DFT results

* Ta<sub>2</sub>Re<sub>4</sub>W (space group C2/m): PET-OMAD-S (machine-learned potential) cell volume (Z = 2) 217.4 Å³
* ordered Sn<sub>0.75</sub>Si<sub>0.25</sub>Se<sub>2</sub> (space group Immm): PBE volume of the unit cell 653.6 Å³, number of atoms in the cell 24
* Mg<sub>2</sub>Zr (space group C2/m): r2SCAN unit cell volume 268.7 Å³, number of atoms in the cell 12, volume per atom 22.39 Å³
* lonsdaleite-type Sn: MACE-MPA-0 (machine-learned potential) unit cell volume 142.3 Å³, number of atoms in the cell 4
* Ga2SbP (space group P-4m2): PBEsol+D3 cell volume V 95.77 Å³, number of formula units Z 1
* Zr<sub>2</sub>Co<sub>3</sub>Zn (space group R-3m): r2SCAN unit-cell volume (hexagonal axes) 265.1 Å³, number of formula units Z 3, volume per atom 14.73 Å³
* ordered CuIn<sub>0.5</sub>Ga<sub>0.5</sub>O<sub>2</sub> (space group P-6m2): BEEF-vdW conventional cell volume (16 atoms) 208.6 Å³
* PbSe<sub>2</sub> (space group Pnnm): PBEsol unit cell volume 185.4 Å³, number of formula units Z 2
* HfTaSi (space group Ima2): vdW-DF2 cell volume V (Z = 4) 216.8 Å³, volume per atom 18.07 Å³
* TlInO<sub>2</sub>Cl<sub>2</sub> (space group P2<sub>1</sub>/m): r2SCAN+rVV10 unit cell volume 241.2 Å³, number of atoms in the cell 12, volume per atom 20.10 Å³
* diamond (C): RPBE unit-cell volume 46.11 Å³, number of atoms in the cell 8
* Ti<sub>4</sub>PdPtNi<sub>2</sub>Si<sub>4</sub> (space group Pm): PBEsol cell volume V 183.1 Å³, number of formula units Z 1
* CdP<sub>2</sub> (space group P6<sub>3</sub>/mmc): PBEsol volume of the conventional unit cell (Z = 2) 123.2 Å³, volume per atom 20.53 Å³
* ScTiCo<sub>2</sub> (space group P4/mmm): r2SCAN unit cell volume (Z = 1) 57.52 Å³
* HfNiPdAl (space group P6<sub>3</sub>mc): r2SCAN unit cell volume (Z = 2) 124.4 Å³
* Sr<sub>7</sub>Mg<sub>16</sub>CrP<sub>16</sub> (space group C2/m): r2SCANh volume of the unit cell (Z = 2) 1815 Å³
* Sb2Se3 (space group P21/c): PET-OMAD-S+D3(BJ) (machine-learned potential) (remark: doubtful) unit cell volume 485.3 Å³, number of atoms in the cell 20
* KCu<sub>2</sub>SiS<sub>4</sub> (space group Pbcm): r2SCAN conventional cell volume 754.9 Å³, number of formula units Z 4
* Cs<sub>2</sub>SnCl<sub>2</sub>Br<sub>2</sub> (space group I4/mmm): r2SCAN unit cell volume (14 atoms) 561.7 Å³
* L12 PdCu<sub>3</sub> (space group Pm-3m): optB88-vdW cell volume (4 atoms) 51.40 Å³, volume per atom 12.85 Å³
* Cs<sub>2</sub>P<sub>2</sub>SO<sub>5</sub> (space group Imm2): HSE06 conventional cell volume 504.0 Å³, number of formula units Z 2
* Sc<sub>7</sub>Sn<sub>3</sub>N<sub>2</sub> (space group I4/mmm): r2SCAN unit cell volume 462.5 Å³, number of formula units Z 2
* Co<sub>2</sub>Pd<sub>5</sub>Pt (space group I4/mmm): PBEsol cell volume (Z = 2) 220.4 Å³
* Fe2Co3Pd3 (space group P-1): EAM (force field) cell volume V 101.9 Å³, number of formula units Z 1, volume per atom 12.73 Å³
* MgPd<sub>2</sub>As (space group Fm-3m): WC unit cell volume (16 atoms) 250.7 Å³
* RuFe<sub>3</sub>Zn<sub>4</sub> (space group P4/mmm): r2SCAN unit cell volume 103.5 Å³, number of atoms in the cell 8
* BeCu<sub>2</sub>Br<sub>4</sub> (space group I-42m): BEEF-vdW unit-cell volume (14 atoms) 357.7 Å³, volume per atom 25.55 Å³
* Cu<sub>2</sub>SnS<sub>2</sub>Se (space group Cmc2<sub>1</sub>): BEEF-vdW unit cell volume (24 atoms) 535.7 Å³
* Nb5Ga3 (space group I4/mcm): PET-MAD (a learned potential that was trained on r2SCAN), at its own relaxed structure and not DFT's cell volume V 538.9 Å³, number of formula units Z 4
* ordered Sc<sub>3</sub>Pt<sub>2</sub>Al<sub>0.5</sub>Ga<sub>0.5</sub> (space group C2/m): SOGGA unit cell volume (24 atoms) 438.4 Å³
* HfTiNi<sub>2</sub>Ge<sub>2</sub> (space group Cm): r2SCAN cell volume 187.0 Å³, number of formula units Z 2
* MgCdSSe (space group Pmm2): PET-OMAD-S (machine-learned potential) cell volume 101.2 Å³, number of formula units Z 1